## SnMoS4 [R3m, No. 160]
DFT-LDA results
remark: doubtful: the gap is so narrow that the bands may be crossed or inverted
calculated lowest direct band-gap energy E_dir: 1.100 eV

## LaAuSe2 [C2/m, No. 12], on the lattice of LaAuS2
r2SCAN meta-GGA results
calculated lowest direct band-gap energy E_dir: 1.472 eV

## POF [P2_1, No. 4]
rVV10 results
calculated lowest direct band-gap energy E_dir: 3.975 eV

## InGa3SbAs3 [P3m1, No. 156]
M06 results
calculated lowest direct band-gap energy E_dir: 0.651 eV

## Sr3Mg2Cu2As4 [P-3m1, No. 164]
rev-vdW-DF2 results
calculated lowest direct band-gap energy E_dir: 0.353 eV

## SnGe2SiSe8 [P-4, No. 81]
LAK results
calculated lowest direct band-gap energy E_dir: 2.398 eV

## Cd2Zn3S2Se3(100) surface [Imm2, No. 44], 8.0 Å film
HISS results
calculated lowest direct band-gap energy E_dir: 2.977 eV

## C6H2B2Cl2Se4 [P-1, No. 2], at 2 GPa
HSE06+D3 results
calculated lowest direct band-gap energy E_dir: 3.781 eV

## MgGeS2 [P6_3mc, No. 186], on the lattice of MgSnS2
r2SCAN0 results
calculated lowest direct band-gap energy E_dir: 3.462 eV

## Cs2SrH4 [I4/mmm], on the lattice of Cs2CaH4
AM05 results
calculated lowest direct band-gap energy E_dir: 2.647 eV

## YCuSe2 [P2/m, No. 10]
GW (G0W0@r2SCAN) results
calculated lowest direct band-gap energy E_dir: 1.789 eV